Calculated properties

K2CdBr3Cl (Immm) by r2SCAN+rVV10 shifted to the HSE06 gap => refractive index extrapolated to infinite wavelength 1.73, high-frequency relative permittivity 3.01, real refractive index (589 nm) 1.77, optical anisotropy Δn in the long-wavelength limit 0.030, double refraction for 589 nm light 0.036, reciprocal dispersive power 28
Cs2NpI2Br4 (I4/mmm) by r2SCAN+U => magnetic moment 0.00 μB/atom
tetragonal XeF2(101)/orthorhombic ScAlN2(110) [wurtzite (10-10)] heterojunction by r2SCAN+rVV10 with HSE06 band edges => ΔE_v (film relative to the substrate) -0.98 eV, ΔE_c (film relative to the substrate) -1.31 eV
amorphous hafnium lanthanum aluminum oxide (Hf0.48La0.29Al0.23O1.74) by r2SCAN+rVV10 (remark: a learned potential made the glass) => density d 7.23 g/cc